According to Boltzmann equation in r²SCAN, tetragonal Ge4 K10 S14 Se3 Zn4 (I-4m2, no. 119) (temperature: 300) has an average κL (r2SCAN, 300 K) of 0.38 W m-1 K-1, a 300 K lattice thermal conductivity (LTC) in the lowest-κ direction from r2SCAN Boltzmann transport calculations of 0.37 W m-1 K-1, a max/min LTC anisotropy at 300 K (DFT-r2SCAN + BTE) of 1.06, a r2SCAN BTE mode-averaged phonon linewidth normalized by frequency at 300 K of 7.44 % and a proportion of κL due to wave-like phonon tunnelling at 300 K (Boltzmann equation, r2SCAN) of 68.24 %.

According to Boltzmann equation in r²SCAN, rhombohedral LuCuO2 (lutetium copper oxide) (R-3m, no. 166) (temperature: 300) has an average κL (r2SCAN, 300 K) of 20.5 W m-1 K-1, a 300 K lattice thermal conductivity (LTC) in the lowest-κ direction from r2SCAN Boltzmann transport calculations of 19.37 W m-1 K-1, a max/min LTC anisotropy at 300 K (DFT-r2SCAN + BTE) of 1.17, a r2SCAN BTE mode-averaged phonon linewidth normalized by frequency at 300 K of 1.50 % and a proportion of κL due to wave-like phonon tunnelling at 300 K (Boltzmann equation, r2SCAN) of 0.46 %.